Simulation summary

compound	symmetry	system	method	remark	heat of formation [eV/atom]
Ba3ZnMo2O9	C2	-	r2SCAN+U	-	-2.58
CsCu2PtCl8	R-3, no. 148	-	r2SCAN+rVV10	-	-0.99
Tl3AsSe3	R3m, no. 160	-	r2SCAN+D3	-	-0.38
Rb2TeI6	Fm-3m, no. 225	-	r2SCAN+rVV10	-	-0.88
Cr2TaNbC4	R-3m	R-3m order with 20% unlike pairs	PBEsol	-	-0.23
double perovskite Ba2LuNbO6	-	-	r2SCAN	-	-3.41
W2ZrS5Te	P3m1, no. 156	-	LDA	doubtful: it includes the strain energy of another functional's geometry	-0.94
Sc4CCl6	Pbam, no. 55	-	r2SCAN	-	-2.10
Ta2Ir2In	P4/mbm, no. 127	-	r2SCAN	-	-0.49
VCuCd2	P4/mmm, no. 123	-	PET-OMat-S (machine-learned potential)	not the ground state	0.29
LuScN2	C2/m	-	r2SCAN+SOC	-	-2.11
Mg3NiSb	R3m, no. 160	-	r2SCAN+rVV10	-	-0.24